cubic perovskite RuCaO3 by r2SCAN+rVV10 → volume of the unit cell (Z = 1) 58.43 Å³
In2HgTe4 [I-42m] by optB88-vdW → volume of the unit cell 504.4 Å³, number of formula units Z 2
α-Bi2Te3 by r2SCAN+D3(BJ) → volume of the unit cell (hexagonal axes) 524.6 Å³, number of atoms in the cell 15, volume per atom 34.97 Å³
Ge2Ga2Te5 [P-3m1] by DFT-LDA → volume of the unit cell 231.8 Å³, number of atoms in the cell 9
Pb5Se3Te2 [C2/m] by GGA-PBEsol → volume of the unit cell 603.1 Å³, number of atoms in the cell 20
Ti2H [C2/m] by r²SCAN → volume of the unit cell (Z = 2) 71.20 Å³, volume per atom 11.87 Å³
V7Ag8TlF48 [P21/m] by r²SCAN → volume of the unit cell 1878 Å³, number of formula units Z 2
Na4ZnFeO6 [C2] by r2SCAN+U → volume of the unit cell 258.7 Å³, number of atoms in the cell 24
beta-Cr2N [P-31m] by GGA-PBEsol → volume of the unit cell 84.09 Å³, number of formula units Z 3, volume per atom 9.344 Å³
Zn2Be3Co [R-3m] by r²SCAN → volume of the unit cell (hexagonal axes) 180.5 Å³, number of atoms in the cell 18
Mg7CdZn4O12 [P3m1] by r2SCANh → volume of the unit cell 233.0 Å³, number of formula units Z 1
PaCo2K2O6 [P1] by r2SCAN+U → volume of the unit cell 183.1 Å³, number of atoms in the cell 11
Mg4Se2I3Br [Cm] by rVV10 → volume of the unit cell 560.0 Å³, number of formula units Z 2
hcp Hf [P63/mmc] by SevenNet-0 (machine-learned potential) → volume of the unit cell 44.98 Å³, number of atoms in the cell 2
ScFeCo2C [P4/mmm] by rev-vdW-DF2 → volume of the unit cell 54.51 Å³, number of atoms in the cell 5, volume per atom 10.90 Å³
VOBr2 [Immm] by r2SCAN+U+rVV10 → volume of the unit cell 166.9 Å³, number of atoms in the cell 8
Tl3Sm5 [I4/mcm] by r²SCAN → volume of the unit cell (Z = 4) 956.5 Å³
Nb2ScLuO8 [I-4m2] by HSE → volume of the unit cell 324.2 Å³, number of atoms in the cell 24, volume per atom 13.51 Å³
CdHgSi2P4 [I-4] by r2SCAN+rVV10 → volume of the unit cell (16 atoms) 335.8 Å³
SnPd2LaAs [P4/nmm] by r²SCAN → volume of the unit cell (Z = 2) 214.5 Å³
D03 CoFe3 [Fm-3m] by DFT-LDA → volume of the unit cell (Z = 4) 168.9 Å³
FeCuSe2 [P-4m2] by HSEsol → volume of the unit cell 83.52 Å³, number of atoms in the cell 4
PdTe2 [P-3m1] by rVV10 → volume of the unit cell (3 atoms) 78.91 Å³, volume per atom 26.30 Å³
antiperovskite SnSr3O by GGA-PBEsol → volume of the unit cell (Z = 1) 132.6 Å³